r2SCAN meta-GGA gives PtPb$_{4}$ in P4/nbm a (ρλ)_max (worst transport axis) of 17.2 ×10⁻¹⁶ Ω m².
r2SCAN meta-GGA gives Y3ZnAl2 in P4/mmm a (ρλ)_max (worst transport axis) of 32.4 ×10⁻¹⁶ Ω m².
r2SCAN meta-GGA gives MgAgZn in Immm a (ρλ)_max (worst transport axis) of 12.4 ×10⁻¹⁶ Ω m².
r2SCAN meta-GGA gives Zr3Ni in P4/mmm a (ρλ)_max (worst transport axis) of 13.1 ×10⁻¹⁶ Ω m².
r2SCAN+U predicts that Ca$_{3}$Mn$_{2}$Ir$_{2}$O$_{12}$ in P1 has a (ρλ)_max (worst transport axis) of 60.0 ×10⁻¹⁶ Ω m² and a transport spin polarization of 100 %.
r2SCAN+rVV10 predicts that Ca$_{2}$ZnSb$_{2}$ in Ibam has a (ρλ)_max (worst transport axis) of 480 ×10⁻¹⁶ Ω m².
r2SCAN meta-GGA gives CuMnS2 in Cm a (ρλ)_max (worst transport axis) of 383 ×10⁻¹⁶ Ω m².
r2SCAN meta-GGA predicts that Ag$_{3}$AuZn$_{6}$ in P2$_{1}$/m has a (ρλ)_max (worst transport axis) of 12.9 ×10⁻¹⁶ Ω m².
r2SCAN meta-GGA predicts that VSn2 in P6222 has a (ρλ)_max (worst transport axis) of 41.2 ×10⁻¹⁶ Ω m².
r2SCAN meta-GGA gives LaPt$_{2}$Au$_{3}$ in P6/mmm a (ρλ)_max (worst transport axis) of 34.4 ×10⁻¹⁶ Ω m².
r2SCAN meta-GGA predicts that CaRh$_{3}$GeSi in P$\bar{6}$m2 has a (ρλ)_max (worst transport axis) of 32.8 ×10⁻¹⁶ Ω m².
r2SCAN+rVV10 predicts that Na$_{2}$PaPuTe$_{4}$ in P2/m has a (ρλ)_max (worst transport axis) of 157 ×10⁻¹⁶ Ω m² and a transport spin polarization of 100 %.
r2SCAN meta-GGA predicts that Zr$_{6}$FeSi$_{2}$ in P$\bar{6}$2m has a (ρλ)_max (worst transport axis) of 24.5 ×10⁻¹⁶ Ω m² and a transport spin polarization of 18 %.
r2SCAN meta-GGA predicts that LaMgAg$_{4}$Zn$_{2}$ in R$\bar{3}$m has a (ρλ)_max (worst transport axis) of 19.3 ×10⁻¹⁶ Ω m².
r2SCAN+rVV10 predicts that Y$_{5}$Se$_{7}$ in C2/m has a (ρλ)_max (worst transport axis) of 295 ×10⁻¹⁶ Ω m².
r2SCAN meta-GGA gives ZrNi5B2 in Immm a (ρλ)_max (worst transport axis) of 22.1 ×10⁻¹⁶ Ω m².
r2SCAN meta-GGA gives Mg$_{5}$Pd$_{6}$Pt in Immm a (ρλ)_max (worst transport axis) of 20.3 ×10⁻¹⁶ Ω m².
r2SCAN+U predicts that CePuI4 in Imma has a (ρλ)_max (worst transport axis) of 145 ×10⁻¹⁶ Ω m² and a transport spin polarization of 100 %.
r2SCAN meta-GGA predicts that LiHfAu in P4/nmm has a (ρλ)_max (worst transport axis) of 14.6 ×10⁻¹⁶ Ω m².
r2SCAN+rVV10 gives CaHfSb$_{2}$ in R$\bar{3}$m a (ρλ)_max (worst transport axis) of 71.2 ×10⁻¹⁶ Ω m².
r2SCAN meta-GGA predicts that Ca$_{2}$NiCu in Amm2 has a (ρλ)_max (worst transport axis) of 36.4 ×10⁻¹⁶ Ω m².
r2SCAN meta-GGA gives MnPd4Cu2Te in R-3m a (ρλ)_max (worst transport axis) of 65.6 ×10⁻¹⁶ Ω m².
r2SCAN meta-GGA predicts that Sc2Ni3Rh in R-3m has a (ρλ)_max (worst transport axis) of 10.8 ×10⁻¹⁶ Ω m².
r2SCAN meta-GGA predicts that YPt$_{2}$Si$_{2}$ in I4/mmm has a (ρλ)_max (worst transport axis) of 12.6 ×10⁻¹⁶ Ω m².